First-principles data

monolayer BiI3 stacked on monolayer WSi2N4 by r²SCAN+rVV10 with HSE06 band edges (remark: this method failed a lab check: barrier for holes) => Ev(WSi2N4) - Ev(BiI3) 1.13 eV
monolayer LaOBr stacked on monolayer MoS2 by r²SCAN+rVV10 with HSE06 band edges (remark: this method failed a lab check: barrier for holes) => Ev(MoS2) - Ev(LaOBr) 1.67 eV
Mo0.75W0.25Se2 on SnSe2 by r²SCAN+rVV10 with HSE06 band edges (remark: this method failed a lab check: barrier for holes) => Ev(SnSe2) - Ev(Mo0.75W0.25Se2) -0.961 eV
monolayer PdSe2 stacked on monolayer PtSe2 by r²SCAN+rVV10 with HSE06 band edges (remark: this method failed a lab check: barrier for holes) => Ev(PtSe2) - Ev(PdSe2) 0.140 eV